Computed values

Ba2Rb2PI3 in R-3m, #166 (element: Ba) was studied in r2SCAN+rVV10, harmonic, where its lowest ω_opt(Γ) (r2SCAN+vdW, negative if imaginary) equals 34 cm⁻¹, its r2SCAN frequency of the highest-lying Γ phonon before the LO-TO correction equals 223 cm⁻¹, its softest cell-doubling zone-boundary phonon in r2SCAN (imaginary frequencies given as negative) equals 17 cm⁻¹, its largest-magnitude imaginary frequency in the r2SCAN phonon spectrum (shown as negative, 0 if none) equals 0 cm⁻¹, its highest phonon frequency calculated with r2SCAN equals 237 cm⁻¹ and its average phonon frequency ⟨ω⟩ calculated with r2SCAN equals 84 cm⁻¹.